formula, space group, theory, result
NbMo2Se4S2, R3m, r²SCAN+rVV10, net magnetic moment 0.00 μB/atom
P4/nmm LaOBr(001) on P63/mmc YCuO2(11-20), -, r²SCAN+rVV10 with HSE06 band edges, valence offset (film less substrate) -2.88 eV; conduction offset (film less substrate) -1.79 eV